Calculations on orthorhombic PNH3Cl3 (Pmn2_1) with r²SCAN+rVV10 yield a unit cell volume (Z = 2) of 251.8 Å³.
Calculations on rhombohedral Ac2SH4 (R-3m) with DFT-LDA yield a unit cell volume (hexagonal axes, 21 atoms) of 329.4 Å³ and a volume per atom of 15.68 Å³.
Calculations on Ba3Nb2S7 (I4/mmm) with r²SCAN+rVV10 yield a unit cell volume (Z = 2) of 591.1 Å³.
With r²SCAN+U, we obtain for orthorhombic SrV2O5 (Pmmn) a unit cell volume (Z = 2) of 213.4 Å³ and a volume per atom of 13.34 Å³.
Calculations on hexagonal ScFeGe (P-62m) with r2SCAN meta-GGA yield a unit cell volume (9 atoms) of 147.2 Å³ and a volume per atom of 16.35 Å³.
With DFT (PBEsol), we obtain for Ni3Sn (P63/mmc) a unit cell volume (8 atoms) of 99.43 Å³ and a volume per atom of 12.43 Å³.
Calculations on monoclinic In4N3P (Cm) with GFN1-xTB (tight binding) yield a unit cell volume (32 atoms) of 627.7 Å³.
With r2SCAN meta-GGA, we obtain for orthorhombic SrPtZn (Cmcm) a unit cell volume of 262.3 Å³ and a number of formula units Z of 4.
With r2SCAN meta-GGA, we obtain for monoclinic AcPaO4 (C2/c) a unit cell volume (24 atoms) of 367.9 Å³ and a volume per atom of 15.33 Å³.
With DFT (PBE), we obtain for orthorhombic NbMo3 (Cmmm) a unit cell volume (Z = 2) of 130.5 Å³.
With DFT (PBE), we obtain for tetragonal Mn2Fe7Pt3Si8 (P4/mmm) a unit cell volume (20 atoms) of 234.4 Å³.
With r2SCAN meta-GGA, we obtain for T2-V5SiB2 a unit cell volume of 354.2 Å³ and a number of atoms in the cell of 32.